Computed values

[r2SCAN] Fe2Co (P-3m1): shear modulus G = 114 GPa, E-modulus = 287 GPa, Poisson coefficient = 0.26, mass density = 8.27 g/cm³, hydrostatic bulk modulus = 198 GPa, universal anisotropy = 0.39
[r2SCAN] orthorhombic RbEuPO₄ (Pnma): shear modulus G = 25.7 GPa, E-modulus = 67.8 GPa, Poisson coefficient = 0.32, mass density = 5.37 g/cm³, hydrostatic bulk modulus = 62.2 GPa, universal anisotropy = 1.1
[r2SCAN] tetragonal HfCo₂Si₂ (I4/mmm): shear modulus G = 123 GPa, E-modulus = 309 GPa
[r2SCAN] monoclinic tristrontium tungstate (Sr₃WO₆) (P2₁/c): shear modulus G = 54 GPa, E-modulus = 140 GPa
[r2SCAN] orthorhombic BaIn₂Ga₄ (Immm): shear modulus G = 31.9 GPa, E-modulus = 78.3 GPa, Poisson coefficient = 0.23, mass density = 6.30 g/cm³, hydrostatic bulk modulus = 47.1 GPa, universal anisotropy = 0.26
[r2SCAN] orthorhombic MnPt₅Zn₆ (Cmmm): shear modulus G = 66.4 GPa, E-modulus = 177 GPa, Poisson coefficient = 0.33, mass density = 13.9 g/cm³, hydrostatic bulk modulus = 173 GPa, universal anisotropy = 0.72
[r2SCAN] cubic Fe₂IrGa (F4̄3m): shear modulus G = 49 GPa
[r2SCAN+rVV10] triclinic C₁₂H₁₈N₈O₆ (P1̄): shear modulus G = 5.4 GPa, E-modulus = 14.7 GPa, Poisson coefficient = 0.35, mass density = 1.62 g/cm³, hydrostatic bulk modulus = 14.5 GPa, universal anisotropy = 3.5
[r2SCAN] Sr3Co(CN)3 (P63/m): shear modulus G = 27.9 GPa, E-modulus = 73.3 GPa, Poisson coefficient = 0.32, mass density = 3.78 g/cm³, hydrostatic bulk modulus = 66.2 GPa, universal anisotropy = 0.86
[r2SCAN] monoclinic BaZn₂F₆ (C2/m): shear modulus G = 20.1 GPa, E-modulus = 53.9 GPa, Poisson coefficient = 0.34, mass density = 4.43 g/cm³, hydrostatic bulk modulus = 53.5 GPa, universal anisotropy = 1.7
[r2SCAN] monoclinic Ti₄RhIr (C2/m): shear modulus G = 98.8 GPa, E-modulus = 251 GPa, Poisson coefficient = 0.27, mass density = 8.84 g/cm³, hydrostatic bulk modulus = 183 GPa, universal anisotropy = 0.15
[r2SCAN+U+rVV10] trigonal CsNi₂CoO₆ (P3̄1m): shear modulus G = 35 GPa, E-modulus = 92 GPa
[r2SCAN] orthorhombic Y₂AuGe (Amm2): shear modulus G = 49 GPa, E-modulus = 125 GPa
[r2SCAN] tetragonal HfAuIn₂ (P4/mmm): shear modulus G = 44.0 GPa, E-modulus = 117 GPa, Poisson coefficient = 0.33, mass density = 12.4 g/cm³, hydrostatic bulk modulus = 112 GPa, universal anisotropy = 0.30
[r2SCAN] Pb4ScSb3O13 (R3m): shear modulus G = 76.5 GPa, E-modulus = 194 GPa, Poisson coefficient = 0.27, mass density = 8.10 g/cm³, hydrostatic bulk modulus = 140 GPa, universal anisotropy = 0.14
[r2SCAN] monoclinic CsGaTe₂ (C2/c): shear modulus G = 9 GPa, E-modulus = 23 GPa